Calculated properties

* Ca₂EuAsCl₃ (No. 123): HSE06 theoretical band gap 1.34 eV
* Pt2GeSi (Pmc21): MACE-MPA-0 (machine-learned potential) bulk modulus 166 GPa
* Al₀.₆B₀.₄O₁.₅–Si interface: dielectric-dependent PBE0 (remark: a learned potential made the glass; this method failed its lab check) theoretical insulator gap 8.324 eV
* MgYSc₄ (No. 123): r2SCAN lattice constant a 3.393 Å, lattice constant c 13.46 Å
* SiSF₂ (No. 52): r2SCAN+rVV10 energy of formation -2.36 eV per atom
* TlLaGeSe₄ (No. 61), Tl-site vacancy (V_{Tl}), growth conditions giving the lowest defect formation energy: r2SCAN+rVV10 with HSE06 band edges (remark: further charges may be stable) formation energy with Fermi level at valence band top (charge 0) 0.86 eV, formation energy with Fermi level at valence band top (charge -1) 0.96 eV
* Ta₃GeSi₅(0 0 1) (No. 5), 13.2-Å-thick slab: rev-vdW-DF2 density of states within about 0.2 eV of the Fermi level 0.547 states/eV per atom
* type-II clathrate Ge, interstitial Cu (Cuᵢ): HSE06 transition level above valence band (+1/0) 1.40 eV, transition level below conduction band (+1/0) 0.02 eV
* A15 V₃Ge (No. 223), -2.4% uniaxial strain parallel to [110]: PBEsol (remark: without LO-TO splitting) top optical phonon 296 cm⁻¹
* Sc₄Zn (No. 12): PBEsol energy of formation -0.12 eV per atom
* Hf4Mn5NiSi2 (Amm2), double counting: fixed, bands: r2scan, kelvin: 600: r2SCAN+DMFT at 600 K with a fixed double counting, paramagnetic paramagnet's gap by DMFT 0.0 eV, paramagnet's largest lasting local moment along one axis by DMFT 0.93 μB, largest instantaneous local moment along one axis by DMFT 2.20 μB
* La3GaCrS7 (P63): r2SCAN (remark: has imaginary modes) most imaginary phonon frequency -210 cm-1, highest phonon frequency 390 cm-1, highest longitudinal phonon frequency at gamma 390 cm-1
* K₂CuGa₃Se₆ (No. 15): r2SCAN+rVV10 nearest neighbours (Ga–Se) 2.40 Å, nearest neighbours (Cu–Se) 2.41 Å, nearest neighbours (K–Se) 3.29 Å
* BaCrOsO6 (P312): r2SCAN quadrupole coupling size (Cr) 6.73 MHz, highest NQR line (Cr) 3.36 MHz, field gradient Vzz (O) 4.27 ×10²¹ V/m², field gradient's asymmetry (O) 0.60, quadrupole coupling size (O) 2.65 MHz, highest NQR line (O) 0.748 MHz
* ZnNiGaO4 (C2/c): r2SCAN+U elastic constant (C44) 101 GPa, elastic constant (C55) 99.4 GPa, elastic constant (C66) 115 GPa, elastic constant (C15) -5.4 GPa, elastic constant (C25) 4.9 GPa, elastic constant (C35) -4.4 GPa
* MgGa2SiAs4 (I-42m): r2SCAN elastic constant (C11) 108 GPa, elastic constant (C12) 48.8 GPa, elastic constant (C13) 52.1 GPa, elastic constant (C33) 98.4 GPa, elastic constant (C44) 51.9 GPa, elastic constant (C66) 48.5 GPa
* TlLuF₆ (No. 148): HSE06 theoretical band gap 5.79 eV
* TbHICl (R3m): HSE06 (remark: 4f levels left out) theoretical band gap 4.28 eV
* HgGa₂S₂ (No. 164): r2SCAN+rVV10 volume 20.8 Å³ per atom
* Y2NiRuGa4 (Amm2): r2SCAN electrons per atom (filled shells, Y 4d) 2.0, band centre from the Fermi level (filled shells, Y 4d) -2.48 eV, electrons per atom (filled shells, Ni 3d) 8.8, band centre from the Fermi level (filled shells, Ni 3d) -1.90 eV, electrons per atom (filled shells, Ru 4d) 7.5, band centre from the Fermi level (filled shells, Ru 4d) -2.05 eV
* full-Heusler Ba₂AuSb: rSCAN volume 35.7 Å³ per atom
* LaInGeS4 (P21), Fe on Ge's site, in the growth that favours it most: r2SCAN+rVV10 with HSE06 band edges formation energy with Fermi level in mid gap 0.41 eV
* Fe₂Ni₃Ir₂ (No. 12): r2SCAN elastic constant (C46) 0.2 GPa
* amorphous Ta₂O₅, interstitial Fe (Feᵢ), mean value for the sites sampled: HSE06 (remark: this method failed its lab check; a learned potential made the glass) effective correlation energy U (charge +2) 2.10 eV